Formula	Space group	Method	Result
tetragonal Ba122	-	MACE-MPA-0 (machine-learned potential)	conventional cell volume (10 atoms) 195.7 Å³
rhombohedral CrSe8Ti3	R-3m	r2SCAN+rVV10	cell volume V (hexagonal axes) 799.6 Å³; number of formula units Z 3
orthorhombic Cu2Sc7Se2	Imm2	DFT (r2SCAN)	cell volume V (Z = 2) 445.1 Å³
tetragonal CeGa6Pd	P4/mmm	DFT-PBE	cell volume V 153.4 Å³; number of atoms in the cell 8
LiVF6	C2/m	r2SCAN+D3(BJ)	unit cell volume 196.4 Å³; number of formula units Z 2; volume per atom 12.28 Å³
tetragonal tetraberyllium boride	P4/nmm	r2SCAN+rVV10	unit cell volume 78.40 Å³; number of formula units Z 2
MgCdY6In4	P4/mmm	hybrid DFT (HSE06)	unit cell volume 318.0 Å³; number of atoms in the cell 12
CsC	Immm	PET-OMat-S (machine-learned potential)	unit-cell volume (8 atoms) 291.0 Å³
Mg2AsBr	R3m	DFT (LDA)	unit cell volume (hexagonal axes, Z = 3) 327.5 Å³; volume per atom 27.29 Å³
AuInO2	P63/mmc	DFT-PBE	cell volume V (Z = 2) 124.6 Å³; volume per atom 15.57 Å³
orthorhombic Cd3Se4Zn	Amm2	vdW-DF-cx	unit cell volume 460.8 Å³; number of atoms in the cell 16; volume per atom 28.80 Å³
monoclinic Sb3ScSe2Te4	Pm	PET-MAD-S 1.6+D3(BJ) (machine-learned potential)	conventional cell volume 303.9 Å³; number of atoms in the cell 10
AlB2-type hafnium diboride	-	PET-OMat-S (machine-learned potential)	volume of the conventional unit cell (Z = 1) 29.86 Å³; volume per atom 9.953 Å³
tetragonal GeNiTa	P4/nmm	DFT (r2SCAN)	conventional cell volume (6 atoms) 84.60 Å³
rhombohedral CdInSbTe	R3m	DFT-PBEsol	conventional cell volume (hexagonal axes, 12 atoms) 413.5 Å³
mullite-type AlBO4Pb	-	RPBE	cell volume 353.6 Å³; number of formula units Z 4; volume per atom 12.63 Å³
SrTl3	Pm-3m	DFT (r2SCAN)	unit cell volume (Z = 1) 121.0 Å³
trigonal In2S3TeZn	P3m1	r2SCAN+rVV10	unit cell volume 176.0 Å³; number of atoms in the cell 7
rhombohedral In2NP	R3m	SevenNet-0 (machine-learned potential)	volume of the unit cell (hexagonal axes) 249.8 Å³; number of formula units Z 3
rhombohedral C4Sn	R3m	PET-OMat-S (machine-learned potential)	volume of the unit cell (hexagonal axes, 30 atoms) 283.5 Å³
rhombohedral As2BeCs2K2	R-3m	DFT-PBEsol	volume of the unit cell (hexagonal axes) 794.0 Å³; number of formula units Z 3
tetragonal BaCrS2	P4/nmm	DFT (LDA)	unit-cell volume (Z = 2) 177.3 Å³; volume per atom 22.16 Å³
ThCCl	C2/m	r2SCAN+rVV10	volume of the conventional unit cell (Z = 4) 260.0 Å³; volume per atom 21.67 Å³
cubic AlMoRu2	Fm-3m	DFT-PBE	cell volume V (Z = 4) 228.6 Å³; volume per atom 14.29 Å³